Task: estimate the r2SCAN+rVV10 result for SrCuTeF (space group P4/nmm).
Answer: volume of the conventional unit cell (Z = 2) 162.3 Å³

Task: estimate the DFT (PBEsol) result for Na2O (space group P42/mnm).
Answer: volume of the conventional unit cell (6 atoms) 99.23 Å³ and volume per atom 16.54 Å³

Task: estimate the DFT (PBEsol) result for tetragonal Co2 Si2 Y1 (space group I4/mmm, No. 139).
Answer: volume of the conventional unit cell 142.1 Å³, number of formula units Z 2 and volume per atom 14.21 Å³

Task: estimate the DFT (PBEsol) result for cubic Cu3 S4 (space group Fd-3m, No. 227).
Answer: volume of the conventional unit cell 892.8 Å³ and number of atoms in the cell 56